Calculations on hexagonal Ta<sub>3</sub>WN<sub>4</sub> in P-6m2, hexagonal with HSE06 yield a volume of the unit cell (Z = 1) of 83.98 Å³. With r²SCAN, we obtain for tetragonal Ti<sub>2</sub>MnPt<sub>3</sub> in P4/mmm, tetragonal a volume of the unit cell of 90.96 Å³ and a number of formula units Z of 1. With r²SCAN, we obtain for rhombohedral Fe<sub>4</sub>NiGa<sub>2</sub> in R-3m, rhombohedral a volume of the unit cell (hexagonal axes) of 253.3 Å³ and a number of formula units Z of 3. Calculations on orthorhombic CsHgNpS<sub>3</sub> in Cmcm, orthorhombic with r²SCAN+rVV10 yield a volume of the unit cell of 700.3 Å³, a number of atoms in the cell of 24 and a volume per atom of 29.18 Å³. Calculations on tetragonal InZr<sub>4</sub>Cu in P4/mmm, tetragonal with r²SCAN yield a volume of the unit cell of 126.3 Å³, a number of formula units Z of 1 and a volume per atom of 21.04 Å³. With PBE+D3, we obtain for trigonal ordered Ga<sub>0.5</sub>Al<sub>0.5</sub>Sb in P3m1, trigonal a volume of the unit cell (4 atoms) of 119.0 Å³. Calculations on orthorhombic CdMnGeO<sub>4</sub> in Imma, orthorhombic with r²SCAN+U+rVV10 yield a volume of the unit cell of 674.2 Å³ and a number of atoms in the cell of 56. Calculations on monoclinic Au<sub>2</sub>PbSb<sub>2</sub> in C2/m, monoclinic with PBEsol yield a volume of the unit cell (10 atoms) of 244.9 Å³ and a volume per atom of 24.49 Å³.